Calculated properties

monolayer palladium disulfide stacked on monolayer molybdenum sulfide selenide; r2SCAN+rVV10; Eb 16.80 meV/Å^2; interlayer spacing 3.214 Å; interface dipole barrier -0.085 eV
monolayer WSSe stacked on monolayer lead iodide; r2SCAN+rVV10; Eb 12.00 meV/Å^2; interlayer spacing 3.653 Å; interface dipole barrier 0.037 eV